{"formula": "orthorhombic RbBaMnO4", "sg": "Pnma, #62", "xc": "r2SCAN+U", "B/G": 2.21, "longitudinal speed of sound [km/s]": 4.28, "S-wave velocity V_S [km/s]": 2.28, "mean acoustic wave velocity [km/s]": 2.54, "Θ_D [K]": 294, "minimum phonon thermal conductivity [W m-1 K-1]": 0.74}